{"formula": "Sr2Rh12Ge7", "sg": "P-6, hexagonal", "xc": "r2SCAN meta-GGA", "4d-projected local density of states at the Fermi level per eV per strontium atom": 0.20, "4d-projected local density of states at the Fermi level per eV per rhodium atom": 0.61, "4s-projected local density of states at the Fermi level per eV per germanium atom": 0.038, "4p-projected local density of states at the Fermi level per eV per germanium atom": 0.25}
{"formula": "La2Cu5Ge3", "sg": "Ibam, orthorhombic", "xc": "r2SCAN meta-GGA", "5d-projected local density of states at the Fermi level per eV per lanthanum atom": 0.84, "4f-projected local density of states at the Fermi level per eV per lanthanum atom": 0.093, "3d-projected local density of states at the Fermi level per eV per copper atom": 0.15, "4s-projected local density of states at the Fermi level per eV per germanium atom": 0.035, "4p-projected local density of states at the Fermi level per eV per germanium atom": 0.47}
{"formula": "Ti2WAl", "sg": "P4/mmm, tetragonal", "xc": "r2SCAN meta-GGA", "3d-projected local density of states at the Fermi level per eV per titanium atom": 0.60, "5d-projected local density of states at the Fermi level per eV per tungsten atom": 0.49, "3p-projected local density of states at the Fermi level per eV per aluminum atom": 0.25}
{"formula": "Ni2PtSn", "sg": "Fm-3m, cubic", "xc": "r2SCAN meta-GGA", "3d-projected local density of states at the Fermi level per eV per nickel atom": 0.63, "5d-projected local density of states at the Fermi level per eV per platinum atom": 0.40, "5s-projected local density of states at the Fermi level per eV per tin atom": 0.046, "5p-projected local density of states at the Fermi level per eV per tin atom": 0.29}
{"formula": "Mn3FeRh4", "sg": "Pmmm, orthorhombic", "xc": "r2SCAN meta-GGA", "3d-projected local density of states at the Fermi level per eV per manganese atom": 0.27, "3d-projected local density of states at the Fermi level per eV per iron atom": 0.12, "4d-projected local density of states at the Fermi level per eV per rhodium atom": 0.39}
{"formula": "Mg2Au8Sn", "sg": "Immm, orthorhombic", "xc": "r2SCAN meta-GGA", "5d-projected local density of states at the Fermi level per eV per gold atom": 0.068, "5s-projected local density of states at the Fermi level per eV per tin atom": 0.14, "5p-projected local density of states at the Fermi level per eV per tin atom": 0.42}
{"formula": "Sr3In2Bi3", "sg": "Cmcm, orthorhombic", "xc": "r2SCAN+rVV10", "4d-projected local density of states at the Fermi level per eV per strontium atom": 0.17, "5s-projected local density of states at the Fermi level per eV per indium atom": 0.046, "5p-projected local density of states at the Fermi level per eV per indium atom": 0.17, "6s-projected local density of states at the Fermi level per eV per bismuth atom": 0.021, "6p-projected local density of states at the Fermi level per eV per bismuth atom": 0.20}
{"formula": "FeSn", "sg": "Pmma, orthorhombic", "xc": "r2SCAN meta-GGA", "3d-projected local density of states at the Fermi level per eV per iron atom": 0.54, "5s-projected local density of states at the Fermi level per eV per tin atom": 0.076, "5p-projected local density of states at the Fermi level per eV per tin atom": 0.29}
{"formula": "La8AsP3Te4", "sg": "R-3m, rhombohedral", "xc": "r2SCAN+rVV10", "5d-projected local density of states at the Fermi level per eV per lanthanum atom": 0.68, "4f-projected local density of states at the Fermi level per eV per lanthanum atom": 0.092, "4s-projected local density of states at the Fermi level per eV per arsenic atom": 0.002, "4p-projected local density of states at the Fermi level per eV per arsenic atom": 0.065, "3p-projected local density of states at the Fermi level per eV per phosphorus atom": 0.056, "5s-projected local density of states at the Fermi level per eV per tellurium atom": 0.002}
{"formula": "PrAgAs2", "sg": "Pnma, orthorhombic", "xc": "r2SCAN meta-GGA", "5d-projected local density of states at the Fermi level per eV per praseodymium atom": 0.096, "4d-projected local density of states at the Fermi level per eV per silver atom": 0.034, "4s-projected local density of states at the Fermi level per eV per arsenic atom": 0.012, "4p-projected local density of states at the Fermi level per eV per arsenic atom": 0.15}
{"formula": "SrPtCu", "sg": "Imma, orthorhombic", "xc": "r2SCAN meta-GGA", "4d-projected local density of states at the Fermi level per eV per strontium atom": 0.24, "5d-projected local density of states at the Fermi level per eV per platinum atom": 0.099, "3d-projected local density of states at the Fermi level per eV per copper atom": 0.048}
{"formula": "HfZr2Ni2Pd2As4", "sg": "Pm, monoclinic", "xc": "r2SCAN meta-GGA", "5d-projected local density of states at the Fermi level per eV per hafnium atom": 0.15, "4d-projected local density of states at the Fermi level per eV per zirconium atom": 0.21, "3d-projected local density of states at the Fermi level per eV per nickel atom": 0.16, "4d-projected local density of states at the Fermi level per eV per palladium atom": 0.063, "4s-projected local density of states at the Fermi level per eV per arsenic atom": 0.004, "4p-projected local density of states at the Fermi level per eV per arsenic atom": 0.068}
{"formula": "Ag2AuSb", "sg": "I4/mmm", "xc": "r2SCAN meta-GGA", "4d-projected local density of states at the Fermi level per eV per silver atom": 0.050, "5d-projected local density of states at the Fermi level per eV per gold atom": 0.080, "5s-projected local density of states at the Fermi level per eV per antimony atom": 0.060, "5p-projected local density of states at the Fermi level per eV per antimony atom": 0.50}
{"formula": "Dy3Pt2Ga9", "sg": "Immm, orthorhombic", "xc": "r2SCAN meta-GGA", "5d-projected local density of states at the Fermi level per eV per dysprosium atom": 0.51, "5d-projected local density of states at the Fermi level per eV per platinum atom": 0.17, "4s-projected local density of states at the Fermi level per eV per gallium atom": 0.034, "4p-projected local density of states at the Fermi level per eV per gallium atom": 0.16}
{"formula": "Y2NiRh4B4", "sg": "Fmmm, orthorhombic", "xc": "r2SCAN meta-GGA", "4d-projected local density of states at the Fermi level per eV per yttrium atom": 0.69, "3d-projected local density of states at the Fermi level per eV per nickel atom": 0.51, "4d-projected local density of states at the Fermi level per eV per rhodium atom": 0.25, "2p-projected local density of states at the Fermi level per eV per boron atom": 0.17}
{"formula": "HfNiCu", "sg": "Cmmm", "xc": "r2SCAN meta-GGA", "5d-projected local density of states at the Fermi level per eV per hafnium atom": 0.44, "3d-projected local density of states at the Fermi level per eV per nickel atom": 0.22, "3d-projected local density of states at the Fermi level per eV per copper atom": 0.049}